{"formula": "Ba2Ni2O5", "sg": "Amm2", "xc": "r2SCAN+U", "site magnetic moment (max.) [μ_B]": 0.72, "saturation magnetic polarisation J_s [T]": 0.00, "magnetic energy difference ΔE = E_other − E_FM (lowest-energy other order) [meV per magnetic atom]": -46}
{"formula": "Cl6LiTi2", "sg": "P-1, no. 2", "xc": "r2SCAN+U+rVV10", "remark": "the magnetic order is undecided", "site magnetic moment (max.) [μ_B]": 1.19, "saturation magnetic polarisation J_s [T]": 0.18, "magnetic energy difference ΔE = E_other − E_FM (lowest-energy other order) [meV per magnetic atom]": 0.9}
{"formula": "FeSiTh", "sg": "P4/nmm, no. 129", "xc": "DFT (r2SCAN)", "site magnetic moment (max.) [μ_B]": 0.95, "abs(P(E_F)) [%]": 0.0}
{"formula": "NbSn3Ti4", "sg": "P-31m, no. 162", "xc": "DFT (r2SCAN)", "remark": "the magnetic order is undecided", "site magnetic moment (max.) [μ_B]": 0.08, "saturation magnetic polarisation J_s [T]": 0.02, "abs(P(E_F)) [%]": 15, "magnetic energy difference ΔE = E_other − E_FM (lowest-energy other order) [meV per magnetic atom]": 0.0}
{"formula": "Li15SiSn2", "sg": "P6/mmm, no. 191", "xc": "DFT (r2SCAN)", "site magnetic moment (max.) [μ_B]": 0.11, "saturation magnetic polarisation J_s [T]": 0.10, "abs(P(E_F)) [%]": 6, "magnetic energy difference ΔE = E_other − E_FM (lowest-energy other order) [meV per magnetic atom]": 11}
{"formula": "MnSiW", "sg": "Cmcm, no. 63", "xc": "DFT (r2SCAN)", "site magnetic moment (max.) [μ_B]": 1.96, "saturation magnetic polarisation J_s [T]": 0.00, "abs(P(E_F)) [%]": 0.0, "magnetic energy difference ΔE = E_other − E_FM (lowest-energy other order) [meV per magnetic atom]": -15}
{"formula": "MgTaN2", "sg": "P63/mmc", "xc": "DFT (r2SCAN)", "remark": "the magnetic order is undecided", "site magnetic moment (max.) [μ_B]": 0.25, "saturation magnetic polarisation J_s [T]": 0.20, "abs(P(E_F)) [%]": 61, "magnetic energy difference ΔE = E_other − E_FM (lowest-energy other order) [meV per magnetic atom]": 0.0}
{"formula": "Cr2Cs5Lu3S10", "sg": "C2/m, no. 12", "xc": "r2SCAN+rVV10", "site magnetic moment (max.) [μ_B]": 2.86, "saturation magnetic polarisation J_s [T]": 0.00, "magnetic energy difference ΔE = E_other − E_FM (lowest-energy other order) [meV per magnetic atom]": -2}
{"formula": "Zr4Rh5Sn4", "sg": "P-43m", "xc": "DFT (r2SCAN)", "site magnetic moment (max.) [μ_B]": 0.38, "saturation magnetic polarisation J_s [T]": 0.04, "abs(P(E_F)) [%]": 9, "magnetic energy difference ΔE = E_other − E_FM (lowest-energy other order) [meV per magnetic atom]": 6}
{"formula": "RuHg3", "sg": "Pm-3m", "xc": "DFT (r2SCAN)", "remark": "the magnetic order is undecided", "site magnetic moment (max.) [μ_B]": 0.39, "saturation magnetic polarisation J_s [T]": 0.00, "abs(P(E_F)) [%]": 0.0, "magnetic energy difference ΔE = E_other − E_FM (lowest-energy other order) [meV per magnetic atom]": 0.0}
{"formula": "CeCo2Ni3", "sg": "Cmmm", "xc": "DFT (r2SCAN)", "site magnetic moment (max.) [μ_B]": 1.73, "saturation magnetic polarisation J_s [T]": 0.45, "abs(P(E_F)) [%]": 67}
{"formula": "LiYCu2O4", "sg": "I41/a", "xc": "DFT (r2SCAN)", "site magnetic moment (max.) [μ_B]": 0.51, "saturation magnetic polarisation J_s [T]": 0.00, "magnetic energy difference ΔE = E_other − E_FM (lowest-energy other order) [meV per magnetic atom]": -35.4}